Computed values

According to the study of doping limits (r²SCAN+rVV10, against HSE06's band edges), Cs5BiO4 (C2/m) has an n-type doping limit below the conduction band minimum of 0.48 eV.
According to the study of doping limits (r²SCAN+rVV10, against HSE06's band edges), Ag2HgSnTe2Se2 (C2) has an n-type doping limit below the conduction band minimum of -0.146 eV and a p-type doping limit relative to the valence band maximum of 0.23 eV.
At the the study of doping limits (r²SCAN, against HSE06's band edges) level, Be2Pb2AsP3 (C2) shows an n-type doping limit below the conduction band minimum of -0.01 eV.
According to the study of doping limits (r²SCAN, against HSE06's band edges), KClO2 (Cmcm) has an n-type doping limit below the conduction band minimum of 2.61 eV and a p-type doping limit relative to the valence band maximum of -0.27 eV.